Simulation summary

TiVSiGe in Cmm2 / r2SCAN / computed band gap 0.0 eV
NiAs-type scandium monotelluride in #194 / r2SCAN / r2SCAN resistivity of a square wire of width 8 nm at 300 K 38.4 μΩ·cm
Fe4ZnB4 in Pmmn / r2SCAN / ΔE_f -0.2 eV atom⁻¹
CuGaSe2 with 27% CuGaS2, doped with 10^18 cm⁻³ Na, grown at 575 °C with anion share 0.9 and copper share 0.9 / VASP (PBEsol) / supersaturation (μ − μ_sat) -0.0946 eV
hexagonal ordered Si₀.₅Ge₀.₅ in #187 / r2SCAN / volume per atom 21 Å^3/atom
HfZnAs2 in P3m1 / HSE06 / ΔE_f -0.6 eV atom⁻¹
cubic Si(CN₂)₂ (silicon dicarbodiimide) in #224 / r2SCAN / mass per unit volume 1.23 g/cm³ / cohesive energy 5.79 eV atom⁻¹
tetragonal Al₂ZnZr in #131 / r2SCAN / magnetization M 0.0 μB per atom
orthorhombic AuEu in #63 / r2SCAN / volume per atom 27 Å^3/atom
ScY2AlN4 in Cmmm / PBEsol (remark: without LO-TO splitting) / ω_max(Γ) 666 1/cm
delafossite CuInO₂ in #166 / PBEsol (remark: doubtful) / electron band mass 0.49 m₀
cubic Tc₄W₃Zr in #229 / PBEsol / magnetization M 0.0 μB per atom